LiNSeSr2 (No. 123)
functional: LDA
cell volume (Z = 1): 102.6 Å³

WCrOs (Imma)
functional: PET-OMat-S (machine-learned potential)
cell volume V: 171.8 Å³
number of atoms in the cell: 12

CuIn2Ni (No. 12)
functional: r²SCAN
cell volume V (Z = 6): 422.6 Å³

BeS2Zn (No. 31)
functional: r²SCAN
cell volume: 134.8 Å³
number of atoms in the cell: 8
volume per atom: 16.85 Å³

BaS2 (No. 15)
functional: r2SCAN+rVV10
volume of the unit cell (12 atoms): 350.4 Å³

In3Al2N2Sb3 (Imm2)
functional: PET-OMAD-S (machine-learned potential)
conventional cell volume: 454.3 Å³
number of formula units Z: 2
volume per atom: 22.72 Å³

μ-Fe7Ta6
functional: r²SCAN
unit cell volume (hexagonal axes, Z = 3): 556.9 Å³

ordered Mg0.75Zn0.25O (No. 12)
functional: PET-OMAD-S (machine-learned potential)
conventional cell volume (16 atoms): 151.4 Å³

La6PdSn2 (No. 189)
functional: r²SCAN
cell volume V (9 atoms): 291.8 Å³

HfN4NbZr2 (No. 187)
functional: r²SCAN
cell volume: 92.50 Å³
number of formula units Z: 1

AlNp2Rh2 (No. 127)
functional: PET-OMat-S (machine-learned potential)
unit cell volume (Z = 2): 198.4 Å³

hexagonal NiO3Sr (No. 194)
functional: HSE06
conventional cell volume: 118.8 Å³
number of atoms in the cell: 10

Ru4RhCo3 (Pmm2)
functional: PBEsol
cell volume V: 97.83 Å³
number of atoms in the cell: 8

Ba2O24Re3Sr6Ti5 (No. 12)
functional: r2SCAN+U
unit cell volume: 1011 Å³
number of atoms in the cell: 80

InO6ScY2 (No. 148)
functional: r²SCAN
volume of the conventional unit cell (hexagonal axes): 405.6 Å³
number of atoms in the cell: 30

ScPd6In (Fm-3m)
functional: r²SCAN
unit cell volume (Z = 4): 506.6 Å³
volume per atom: 15.83 Å³

Cu2O3Si (No. 15)
functional: r²SCAN
unit cell volume: 617.3 Å³
number of formula units Z: 8

TaRuRhCu (P4mm)
functional: r²SCAN
volume of the conventional unit cell (4 atoms): 56.70 Å³
volume per atom: 14.18 Å³

ordered Cd0.25Mg0.75S0.75Se0.25 (No. 160)
functional: r²SCAN
cell volume V (hexagonal axes): 578.4 Å³
number of atoms in the cell: 24
volume per atom: 24.10 Å³

HfGeO4 (Cmmm)
functional: LDA
conventional cell volume: 128.3 Å³
number of atoms in the cell: 12

AuCuGa (No. 156)
functional: HSE06
unit cell volume (3 atoms): 45.93 Å³

Cs3KO4Sn (No. 9)
functional: r²SCAN
volume of the unit cell (Z = 4): 880.9 Å³

Cd2HgSe3 (No. 8)
functional: HSE06
cell volume (12 atoms): 349.8 Å³
volume per atom: 29.15 Å³

AlAsIn2P2 (No. 1)
functional: r2SCAN+rVV10
unit-cell volume: 292.7 Å³
number of formula units Z: 2

BrMnN (No. 59)
functional: r2SCAN+rVV10
unit cell volume (6 atoms): 99.72 Å³

Ba12InGa5 (C2/m)
functional: r²SCAN
conventional cell volume: 6359 Å³
number of formula units Z: 8

RhNiCu5 (Cm)
functional: r²SCAN
cell volume (Z = 2): 163.8 Å³

ErS (Fm-3m)
functional: SevenNet-l3i5 (machine-learned potential)
remark: not the ground state
unit cell volume (8 atoms): 163.3 Å³

Al6HfSc3Zn2 (No. 160)
functional: PBEsol
unit cell volume (hexagonal axes, Z = 3): 616.3 Å³

CsCaP (P4/nmm)
functional: r²SCAN
volume of the unit cell (Z = 2): 209.3 Å³

Hf3IrMn3Ti (No. 47)
functional: PBEsol
unit-cell volume (8 atoms): 121.0 Å³

Mg3La3Zn2Al (P-62m)
functional: PBEsol
unit-cell volume (Z = 1): 222.0 Å³
volume per atom: 24.67 Å³